DFT results

GGA-PBEsol predicts that RuIrAgCu (P3m1, #156) has a cell volume (4 atoms) of 55.89 Å³ and a volume per atom of 13.97 Å³.

r2SCAN+rVV10 predicts that Sn2SiO4 (Ima2) has a cell volume (Z = 4) of 482.7 Å³.

r2SCAN+rVV10 predicts that C₁₅H₁₃BrCl₂N₂O₃ (P1̄, #2) has a cell volume of 752.4 Å³, a number of formula units Z of 2 and a volume per atom of 10.45 Å³.

LDA gives Cd₂Hg₂ZnSe₅ (R3m, #160) a cell volume (hexagonal axes) of 795.3 Å³ and a number of formula units Z of 3.

vdW-DF3-opt1 predicts that In₃Al₂As₂P₃ (Imm2, #44) has a cell volume of 489.9 Å³, a number of formula units Z of 2 and a volume per atom of 24.49 Å³.

GGA-PBEsol gives Cs2PtI6 (Fm-3m) a cell volume of 1436 Å³ and a number of formula units Z of 4.

revPBE gives fcc copper a cell volume (4 atoms) of 49.15 Å³.

GGA-PBEsol predicts that Be₅Ti (P6/mmm, #191) has a cell volume (6 atoms) of 55.66 Å³.

PBE+D3(BJ) gives cubic SbRb₃ (Fm3̄m, #225) a cell volume of 678.8 Å³, a number of formula units Z of 4 and a volume per atom of 42.43 Å³.

r²SCAN gives YGaGeO₅ (Pbam, #55) a cell volume (Z = 4) of 352.6 Å³.

GGA-PBEsol predicts that NbSF₂ (P4/mmm, #123) has a cell volume of 76.88 Å³ and a number of formula units Z of 1.

HSE12 gives Au4MnGa (Cmmm) a cell volume (12 atoms) of 204.0 Å³ and a volume per atom of 17.00 Å³.

r²SCAN gives monoclinic strontium aluminate a cell volume (28 atoms) of 383.3 Å³.

r²SCAN gives NbMoPt₆ (P6̄m2, #187) a cell volume of 123.9 Å³ and a number of atoms in the cell of 8.

SCAN predicts that zirconium monotelluride (P6₃mc, #186) has a cell volume (4 atoms) of 112.8 Å³ and a volume per atom of 28.20 Å³.

RPBE predicts that SiPd (F4̄3m, #216) has a cell volume (8 atoms) of 166.6 Å³.

SCAN gives SrAs₂O₆ (P3̄1m, #162) a cell volume (9 atoms) of 111.4 Å³.

r2SCANh gives L12 ScPt₃ (Pm3̄m, #221) a cell volume (4 atoms) of 62.52 Å³.

GGA-PBEsol predicts that Hf₃NbS₈ (I4̄2m, #121) has a cell volume of 470.5 Å³, a number of formula units Z of 2 and a volume per atom of 19.60 Å³.

PBE0 predicts that β-MnS (F-43m) has a cell volume (8 atoms) of 176.9 Å³.

PET-OMat-S (machine-learned potential) predicts that Ti₅CoAl₁₀ (P4mm, #99) has a cell volume (Z = 1) of 247.4 Å³.

r²SCAN gives Fe₃Co₄Si (P4/nmm, #129) a cell volume (Z = 2) of 179.4 Å³.

LDA predicts that WMoIrRh (Pmmm) has a cell volume (4 atoms) of 57.30 Å³.

LDA gives BaCa₂Sb₂ (P3̄m1, #164) a cell volume (5 atoms) of 181.3 Å³.